Calculated properties

Crystal  Symmetry  Method  Result
Pa$_4$CmO$_{10}$  R-3m, No. 166  DFT-r2SCAN  energy above hull 16 meV/atom; cohesive energy 7.70 eV/atom; states at Fermi level 0.40 per eV per atom; unenhanced Sommerfeld coefficient 1.14 ×10⁻⁴ k_B/K per atom; density 10.84 g/cm³; net moment 0.00 μB per formula unit
LaOsRhB$_2$  F222, No. 22  DFT-r2SCAN  energy above hull 0.0 meV/atom; cohesive energy 6.67 eV/atom; states at Fermi level 0.25 per eV per atom; unenhanced Sommerfeld coefficient 2.90 mJ/(mol K²); density 9.84 g/cm³; formation energy with spin-orbit coupling -0.682 eV/atom
YPd$_2$Ga$_2$  I4/mmm, No. 139  DFT-r2SCAN  energy above hull 32 meV/atom; cohesive energy 4.42 eV/atom; states at Fermi level 0.66 per eV per atom; unenhanced Sommerfeld coefficient 7.75 mJ/(mol K²); density 8.05 g/cm³
Ba$_2$Au$_3$SnSb$_4$  P-4m2, No. 115  r2SCAN+rVV10  energy above hull 87 meV/atom; cohesive energy 3.64 eV/atom; states at Fermi level 0.26 per eV per atom; unenhanced Sommerfeld coefficient 6.2 mJ/(mol K²); density 8.78 g/cm³; formation energy with spin-orbit coupling -0.586 eV/atom
MgZr3N4  I4/mmm  DFT-r2SCAN  energy above hull 14 meV/atom; cohesive energy 6.54 eV/atom; states at Fermi level 0.22 per eV per atom; unenhanced Sommerfeld coefficient 4.24 mJ/(mol K²); density 6.30 g/cm³
FeRh$_2$Ir$_9$  P4/mmm, No. 123  DFT-r2SCAN  energy above hull 22 meV/atom; cohesive energy 6.67 eV/atom; states at Fermi level 0.88 per eV per atom; unenhanced Sommerfeld coefficient 24.8 mJ/(mol K²); density 19.72 g/cm³; formation energy with spin-orbit coupling -0.047 eV/atom
Zr4NiSi  P4/mcc  DFT-r2SCAN  energy above hull 40 meV/atom; cohesive energy 5.87 eV/atom; states at Fermi level 0.66 per eV per atom; unenhanced Sommerfeld coefficient 9.36 mJ/(mol K²); density 6.59 g/cm³
Y3CoSn2  Pnma  DFT-r2SCAN  energy above hull 71 meV/atom; cohesive energy 4.59 eV/atom; states at Fermi level 0.53 per eV per atom; unenhanced Sommerfeld coefficient 7.50 mJ/(mol K²); density 6.11 g/cm³; formation energy with spin-orbit coupling -0.661 eV/atom
Sc$_2$NiPt$_3$Ga$_2$  P3m1, No. 156  DFT-r2SCAN  energy above hull 28 meV/atom; cohesive energy 5.41 eV/atom; states at Fermi level 0.62 per eV per atom; unenhanced Sommerfeld coefficient 11.68 mJ/(mol K²); density 11.04 g/cm³; formation energy with spin-orbit coupling -0.965 eV/atom
Ca8Pd5Au  I-4  DFT-r2SCAN  energy above hull 66 meV/atom; cohesive energy 3.50 eV/atom; states at Fermi level 0.42 per eV per atom; unenhanced Sommerfeld coefficient 13.7 mJ/(mol K²); density 4.99 g/cm³; formation energy with spin-orbit coupling -0.596 eV/atom
ZrNb5Ru6  P2/m  DFT-r2SCAN  energy above hull 47 meV/atom; cohesive energy 6.63 eV/atom; states at Fermi level 0.58 per eV per atom; unenhanced Sommerfeld coefficient 16.4 mJ/(mol K²); density 10.04 g/cm³
CmTa$_2$O$_7$  C2/m, No. 12  DFT-r2SCAN  energy above hull 86 meV/atom; cohesive energy 7.02 eV/atom; states at Fermi level 0.19 per eV per atom; unenhanced Sommerfeld coefficient 0.53 ×10⁻⁴ k_B/K per atom; density 9.82 g/cm³; net moment 6 μB per formula unit